{"compound": "GePtO₄", "space_group": "I4₁md", "method": "SevenNet-l3i5 (machine-learned potential)", "volume of the conventional unit cell [Å³]": 255.8, "number of atoms in the cell": 24, "volume per atom [Å³]": 10.66}
{"compound": "C₉H₇AgBF₄N₇", "space_group": "P2₁/m", "method": "r²SCAN+rVV10", "cell volume (58 atoms) [Å³]": 599.1}
{"compound": "ZrAl₂CaO₆", "space_group": "Imm2", "method": "DFT-PBEsol", "cell volume V (20 atoms) [Å³]": 198.3}
{"compound": "TaGeAs", "space_group": "P3₂12", "method": "OFR2", "unit cell volume [Å³]": 146.1, "number of formula units Z": 3}